Simulation summary

When (H3O)H2SO4(HSO4)·H2O [P1] (no spin) is calculated with r²SCAN, the calculated band gap is 6.39 eV.